{"formula": "Mo2Pd3 intermetallic", "sg": "C2/m", "case": "(4 0 -1) surface plane", "xc": "DFT (r2SCAN)", "work function φ [eV]": 4.78}
{"formula": "potassium lead manganese chloride (K3PbMn2Cl9)", "sg": "P-3m1", "xc": "r2SCAN+U+rVV10 shifted to the HSE06 gap", "refractive index perpendicular to the c axis at 589 nm": 1.80, "index of refraction along c at a wavelength of 589 nm": 1.84}
{"formula": "titanium iridium silicide (Ti8IrSi2)", "sg": "C2/m", "xc": "DFT (r2SCAN)", "atomic volume [Å^3/atom]": 16.0}
{"formula": "calcium zinc tin oxide (Ca7Zn24SnO32)", "sg": "P1", "case": "non-spin-polarized", "xc": "B3LYP", "D_calc [g/cm^3]": 4.75}
{"formula": "uranium nickel germanide (UNi2Ge2)", "sg": "I4/mmm", "case": "(0 0 1) surface plane, outermost layer Ge, subsurface 2 Ni", "xc": "DFT (r2SCAN)", "work function φ [eV]": 4.68}
{"formula": "CaNi9Si3", "sg": "C2/m", "xc": "DFT (r2SCAN)", "Im ε_inter at ħω = 3 eV": 9.5, "Im ε_inter at ħω = 5 eV": 6.1}
{"formula": "MgAl2O4", "sg": "Cmcm", "case": "S substituting for O (next to 4 Al), 6.25% S", "xc": "GW (G₀W₀@r2SCAN)", "calculated max. energy gap near EF [eV]": 6.499, "calculated energy of the lowest unoccupied state relative to the highest occupied state [eV]": 6.499}
{"formula": "Fe3Co", "sg": "Cmmm", "xc": "DFT (r2SCAN)", "nearest-neighbour Fe–Co distance [Å]": 2.45, "first-neighbor distance r(Fe–Fe) [Å]": 2.47}
{"formula": "BaCl2(001)/InSb(111)A interface", "xc": "r2SCAN+rVV10 with HSE06 band edges", "Ev(film) - Ev(substrate) [eV]": -3.50}
{"formula": "protactinium neptunium nitride (Pa3NpN7)", "sg": "Cmcm", "xc": "DFT (r2SCAN)", "hull distance [meV per atom]": 6, "atomisation energy per atom [eV atom⁻¹]": 7.01, "D_calc [g/cm^3]": 11.04, "formation energy E_f calculated with spin–orbit coupling (SOC) [eV atom⁻¹]": -1.869}
{"formula": "HfRh", "sg": "Immm", "xc": "DFT (r2SCAN)", "reflectance at a wavelength of 450 nm [%]": 44, "reflectance at a wavelength of 550 nm [%]": 50, "reflectance at a wavelength of 633 nm [%]": 54, "reflectance at a wavelength of 650 nm [%]": 54}
{"formula": "La2MgPd4P3", "sg": "P-4m2", "xc": "DFT (r2SCAN)", "La-site Vzz [×10²¹ V/m²]": 6.64, "asymmetry parameter η of the La EFG tensor": 0.81, "absolute value of the nuclear quadrupole coupling constant of lanthanum [MHz]": 33.1, "highest ν_NQR(La) [MHz]": 6.58, "Mg-site Vzz [×10²¹ V/m²]": -0.14, "asymmetry parameter η of the Mg EFG tensor": 0.00}